A S-on-As antisite defect in CuGa2AsS2 (I-4m2, #119) was studied in HSE06 hybrid DFT, where its E(+1/0) - E_VBM equals 1.15 eV and its E_CBM - E(+1/0) equals 0.02 eV. When Ba4GeAs4 (P-43n) is measured, the density is 5.04 g/cm³ (single crystal, measured density). Within r²SCAN+rVV10, Ba4GeAs4 (P-43n, #218) is found to have an E_above_hull of 0.0 meV/atom, a crystal binding energy relative to isolated atoms of 4.01 eV atom⁻¹ and a calculated density of 5.09 g/cm3. RbNaNpF6 (P-31c, #163) was studied in HSE06 hybrid DFT, where its computed E_g (direct) equals 4.22 eV. Within r²SCAN+rVV10, Cs2Te5 (Cmcm) (at 300 K) is found to have a frequency at 50% cumulative lattice thermal conductivity for 100 nm grains of 27 cm⁻¹ and a frequency at 90% cumulative lattice thermal conductivity for 100 nm grains of 69 cm⁻¹. CsPuCl4 (P21/c, #14) was studied in r²SCAN+U, where its magnetic moment on the plutonium atom equals 4.69 Bohr magnetons. TlClO4 (Pnma) was studied in r2SCAN meta-GGA, where its average self-force constant of Tl equals 26 N/m, its average self-force constant of Cl equals 1269 N/m and its average self-force constant of O equals 332 N/m. Within r²SCAN+rVV10, monoclinic HfO2(10-1)/AlInN2(110) [wurtzite (10-10)] is found to have a work of separation of 2.17 J/m2, a shortest interatomic distance across the interface of 1.84 Å and an interfacial dipole energy of -0.04 eV. Ca2HfO4 (Pbam, #55) was studied in an optimally tuned hybrid with spin-orbit coupling, where its computed band gap equals 6.45 eV. Within r²SCAN+rVV10, NpSeBr (Pmmn, #59) is found to have a hole density-of-states effective mass of 7.2 m_e, a 300 K effective density of valence-band states N_V of 4.8e+20 cm⁻³ and a ΔE to next VB (same spin) of 0.27 eV. Sc4Pd3In (R-3m, #166) was studied in HSE06 hybrid DFT, where its computed band gap equals 0.00 eV. TiSi(001)/LiO(10-10) was studied in r²SCAN+rVV10, where its shortest interatomic distance across the interface equals 1.78 Å and its interfacial dipole energy equals 1.14 eV. MnAmI6 (C2/m, #12) was studied in r²SCAN+U+rVV10, where its main component V_zz of the EFG tensor at Mn equals -0.52 ×10²¹ V/m², its EFG asymmetry (Mn) equals 0.01, its Mn quadrupolar coupling constant C_Q (absolute value) equals 4.13 MHz and its highest zero-field quadrupole resonance frequency of the Mn nuclei equals 1.24 MHz.